With SevenNet-l3i5 (machine-learned potential), we obtain for Ru4Ni3PtAl8 (I4/mmm) a volume of the conventional unit cell of 420.8 Å³ and a number of atoms in the cell of 32.

With r2SCAN, we obtain for GeLaNNi (No. 129) a volume of the unit cell of 128.2 Å³ and a number of atoms in the cell of 8.

Calculations on BCo (No. 63) with revTPSS yield a conventional cell volume (Z = 4) of 60.71 Å³.

Calculations on gamma-brass Au9In4 with PBEsol yield a unit cell volume of 956.4 Å³ and a number of formula units Z of 4.

With MACE-MPA-0+D3(BJ) (machine-learned potential), we obtain for Li3NbO4 (No. 121) a unit cell volume of 183.1 Å³, a number of formula units Z of 2 and a volume per atom of 11.45 Å³.

Calculations on Na4SnS4 (P-421c) with PBE yield a volume of the conventional unit cell (Z = 2) of 441.9 Å³.

With PBEsol, we obtain for Lu2OsSc2 (No. 139) a unit cell volume of 226.7 Å³ and a number of formula units Z of 2.

Calculations on SrPdCu4 (P-6m2) with HSE06 yield a volume of the unit cell (6 atoms) of 101.1 Å³.